DFT results

When O substituting for N in α-titanium nitride bromide (in equilibrium with the phases into which the crystal would decompose) is calculated with r2SCAN+rVV10 with HSE06 band edges (remark: further charges may be stable), the formation energy ΔE_f with the Fermi level at the center of the bandgap is -0.84 eV.